With MACE-MPA-0 (machine-learned potential), we obtain for Ni1 Pd1 Sr1 Zn1 in #160 an elastic modulus C44 of 13.96 GPa, a ν_VRH of 0.297, a longitudinal wave speed c_L in a polycrystal of 3.729 km s⁻¹, a polycrystalline transverse sound velocity of 2.004 km s⁻¹ and a Debye temperature derived from elastic moduli of 239.8 K.

Calculations on P2 Pd2 Y1 in #129 with PET-OMat-S (machine-learned potential) yield an elastic modulus C44 of 26.92 GPa, a ν_VRH of 0.405, a longitudinal wave speed c_L in a polycrystal of 4.807 km s⁻¹, a polycrystalline transverse sound velocity of 1.924 km s⁻¹ and a Debye temperature derived from elastic moduli of 251.5 K.

With MACE-MPA-0 (machine-learned potential), we obtain for Al1 Fe2 Ga1 Rh2 Ti2 in #115 an elastic modulus C44 of 105.6 GPa, a ν_VRH of 0.296, a longitudinal wave speed c_L in a polycrystal of 6.327 km s⁻¹, a polycrystalline transverse sound velocity of 3.404 km s⁻¹ and a Debye temperature derived from elastic moduli of 477.2 K.

With PET-OMat-S (machine-learned potential), we obtain for As2 Cu2 Hf2 Si1 Sn1 in #115 an elastic modulus C44 of 50.10 GPa, a ν_VRH of 0.299, a longitudinal wave speed c_L in a polycrystal of 4.478 km s⁻¹, a polycrystalline transverse sound velocity of 2.399 km s⁻¹ and a Debye temperature derived from elastic moduli of 309.0 K.